* orthorhombic Ca₂Pd₅Zn₅ intermetallic (Pmmm, orthorhombic): r2SCAN meta-GGA elastic modulus c44 36.2 GPa, elastic modulus c55 43.4 GPa, elastic modulus c66 42.9 GPa
* monoclinic RbVO₂(SeO₄)·3H₂O (P2₁, monoclinic): r²SCAN shifted to the HSE06 gap refractive index along the a axis at 589 nm 1.66, n (E ∥ b, λ = 589 nm) 1.71, refractive index n for 589 nm light polarised normal to (001) 1.79
* monoclinic K₂MnIn₂O₆ (potassium manganese indium oxide) (C2/m, monoclinic): HSE06 hybrid DFT maximum absolute local magnetic moment on Mn (atomic-sphere integration) 2.77 μB
* trigonal Ba₃MgNb₂O₉ (barium magnesium niobium oxide) (P3̄m1, trigonal), O vacancy defect (Vac_O), site 6i at 0.17 0.83 0.67: r²SCAN with HSE06 band edges (remark: further charges may be stable) trap level Et − Ev (2+/+) 3.51 eV
* tetragonal InGa₃N₄ (indium gallium nitride) (I4̄2m, tetragonal), carriers: electrons: PBEsol, with HSE06's band energies share of electron resistivity from LA and TA phonon scattering (nearest 5%) 10 %, n-type density-of-states effective mass from HSE06 bands 0.16 m₀
* Li3AlF6 (Pna21), Li vacancy, site 4a at 0.13 0.65 0.49: r²SCAN with HSE06 band edges (remark: further charges may be stable) trap level Et − Ev (0/-) 3.01 eV, trap depth Ec − Et (0/-) 7.69 eV
* monoclinic Pd₄Au₃In₂ intermetallic (C2/m, monoclinic), (100) facet, 8.3 Å film: WC vacuum work function 4.72 eV
* tetragonal N2 O1 Zr2 (I4/mmm, tetragonal), -0.8% biaxial strain in the (001) plane: LAK mean atomic volume 18.0 A^3/atom
* tetragonal CaPdZnSi₂ (calcium palladium zinc silicide) (I4̄m2, tetragonal): r2SCAN meta-GGA Ca 3d projected DOS at the Fermi level (states/eV per Ca atom) 0.23, Pd 4d projected DOS at the Fermi level (states/eV per Pd atom) 0.22, Zn 3d projected DOS at the Fermi level (states/eV per Zn atom) 0.015, Si 3p projected DOS at the Fermi level (states/eV per Si atom) 0.32
* hexagonal LaZn₃Sb₃ (lanthanum zinc antimonide) (P6₃/mmc, hexagonal): r²SCAN+rVV10 first-neighbor distance r(Zn–Sb) 2.58 Å, first-neighbor distance r(La–Sb) 3.24 Å
* tetragonal Cu1 F1 Nb2 O6 Sr1 (I4̄m2, tetragonal), electrons in the conduction band: HSE06 + SOC Seebeck coefficient S at T = 600 K and doping concentration 1e+18 cm⁻³ -606 uV/K, Seebeck coefficient S at T = 600 K and doping concentration 1e+19 cm⁻³ -408 uV/K, Seebeck coefficient S at T = 600 K and doping concentration 1e+20 cm⁻³ -211 uV/K, Seebeck coefficient S at T = 600 K and doping concentration 1e+21 cm⁻³ -46 uV/K
* trigonal VMnAl intermetallic (P3m1, trigonal): r²SCAN + SOC V orbital magnetic moment (spin quantization axis along c) -0.018 μB, orbital moment μL of V for spins parallel to the a axis -0.017 μB
* CuMoO4-III (P-1), (010) surface: r2SCAN meta-GGA surface ionization potential 8.28 eV
* orthorhombic HfZnAl₄ intermetallic (Cmmm, orthorhombic): r2SCAN meta-GGA reflectance at 450 nm 68 %, reflectance at 550 nm 67 %, reflectance at 633 nm 66 %, reflectance at 650 nm 66 %
* trigonal Mo1 S1 Se1 (P3̄m1, trigonal), N incorporated on the S sublattice (N_S): r²SCAN+rVV10 with HSE06 band edges trap level Et − Ev (0/-) 0.30 eV, trap depth Ec − Et (0/-) 0.96 eV
* tetragonal Ba2 Ge1 S10 Sb4 (P4₂/mbc, tetragonal): r²SCAN+rVV10 first-neighbor distance r(Ge–S) 2.21 Å, first-neighbor distance r(Sb–S) 2.45 Å, first-neighbor distance r(Ba–S) 3.26 Å